Computed values

HSE06 gives Pt substituting for Ir (site 2 of 2) in WFeIr6 [P4/mmm] (1 in 24) (remark: doubtful: it includes the strain energy of another functional's geometry) an energy of substitution of -0.19 eV.
rVV10 predicts that Sb substituting for Sn in V6SnGe [Pm-3] (1 in 4) (remark: doubtful: it includes the strain energy of another functional's geometry) has an energy of substitution of -0.45 eV.
LDA gives a W atom occupying a Ta lattice site (W_Ta) in gamma′-TaCo₃ (1-in-8 replacement) (remark: doubtful: it includes the strain energy of another functional's geometry) an energy of substitution of 0.55 eV.
r2SCAN predicts that K substituting for Rb (site 1 of 2) in RbSe [P31m] (1 in 18) has an energy of substitution of -0.01 eV.
LDA gives Ru substituting for Ir in LiSr3IrO6 [R-3c] (1 in 4) (remark: doubtful: it includes the strain energy of another functional's geometry) an energy of substitution of -0.44 eV.
r2SCAN predicts that P substituting for As in Ba2Pt6GeAs [R-3m] (1 in 4) has an energy of substitution of -0.84 eV.
LDA predicts that a Bi atom occupying a Sn lattice site (Bi_Sn) in Sn₂GeTe₄ [P1̄] (1-in-10 replacement) (remark: doubtful: it includes the strain energy of another functional's geometry) has an energy of substitution of 0.14 eV.
PBEsol predicts that a Bi atom occupying a Te lattice site (Bi_Te) in Ag₂TeS₂Se [Cc] (1-in-8 replacement) (remark: doubtful: it relaxed to a cell whose proportions differ from the given one's by over 8%) has an energy of substitution of -0.79 eV.
optB86b-vdW predicts that a Ta atom occupying a Nb lattice site (Ta_Nb) in Cr3Si-type Nb₃Si (1-in-24 replacement) (remark: doubtful: it includes the strain energy of another functional's geometry) has an energy of substitution of 0.16 eV.
BLYP gives a Ta atom occupying a Pt lattice site (Ta_Pt) (site 1 of 3) in platinum sulfide PtS [P4₂/m] (1-in-16 replacement) (remark: doubtful: it includes the strain energy of another functional's geometry) an energy of substitution of 0.50 eV.
rVV10 gives a Si atom occupying an As lattice site (Si_As) in francium rubidium silver arsenide FrRb₂Ag₃As₂ [R3̄m] (1-in-8 replacement) an energy of substitution of 1.93 eV.
PBEsol predicts that As substituting for Te in Fr2ZnTe2 [C2/c] (1 in 12) has an energy of substitution of 1.91 eV.